First-principles data

r2SCAN run on B4P2AsSb in Pmm2, at 5 GPa finished: lowest zone-center optical phonon frequency (negative if imaginary) = 142.3 cm^-1, lattice thermal conductivity (κxx + κyy + κzz)/3 at 300 K = 212.5 W m-1 K-1, isotopically pure lattice thermal conductivity κ_pure at 300 K, averaged over x, y and z = 257.8 W m-1 K-1
HSE06 run on tetragonal WO3 in P4/nmm finished: lowest zone-center optical phonon frequency (negative if imaginary) = -187.9 cm^-1
r2SCAN run on TiCdCu2S2Se2 in Fmm2 finished: lowest zone-center optical phonon frequency (negative if imaginary) = 54.08 cm^-1
PBEsol run on Ag3Sc2 in I4/mmm, external pressure of 5 GPa finished: lowest zone-center optical phonon frequency (negative if imaginary) = 100.7 cm^-1
r2SCAN run on Cu2CdSiS4 in Pc, on the lattice of Cu2ZnSiS4 finished: lowest zone-center optical phonon frequency (negative if imaginary) = 49.35 cm^-1
rVV10 run on In4SSe in C2/m finished: lowest zone-center optical phonon frequency (negative if imaginary) = 36.38 cm^-1
HSE06 run on BaCaIrAgN in Imma, -0.5% biaxial strain in the (001) plane finished: lowest zone-center optical phonon frequency (negative if imaginary) = 15.75 cm^-1
PBEsol run on CuNiCaSi in P-6m2 finished: lowest zone-center optical phonon frequency (negative if imaginary) = 58.31 cm^-1, ρab (phonon-limited, 300 K) = 7.740 μΩ·cm, phonon-limited electrical resistivity ρc at 300 K = 59.18 μΩ·cm, electron-phonon coupling constant λ = 0.289, mean free path of electrons at 300 K = 10.59 nm
r2SCAN run on Cd3SSeTe in P3m1 finished: lowest zone-center optical phonon frequency (negative if imaginary) = 27.21 cm^-1, lattice thermal conductivity (κxx + κyy + κzz)/3 at 300 K = 4.510 W m-1 K-1, lattice thermal conductivity perpendicular to the c axis at 300 K = 4.567 W m-1 K-1, lattice thermal conductivity κL along c at 300 K = 4.395 W m-1 K-1, isotopically pure lattice thermal conductivity κ_pure at 300 K, averaged over x, y and z = 4.574 W m-1 K-1
r2SCAN run on Ga8P7As in P3m1 finished: lowest zone-center optical phonon frequency (negative if imaginary) = 38.81 cm^-1, lattice thermal conductivity (κxx + κyy + κzz)/3 at 300 K = 57.52 W m-1 K-1, lattice thermal conductivity perpendicular to the c axis at 300 K = 65.97 W m-1 K-1, lattice thermal conductivity κL along c at 300 K = 40.60 W m-1 K-1, isotopically pure lattice thermal conductivity κ_pure at 300 K, averaged over x, y and z = 60.57 W m-1 K-1
HSE06 run on MgCdZnTe3 in R3m finished: lowest zone-center optical phonon frequency (negative if imaginary) = 31.03 cm^-1
SG4 run on Co4NbTa3Ge4 in P-43m finished: lowest zone-center optical phonon frequency (negative if imaginary) = 120.3 cm^-1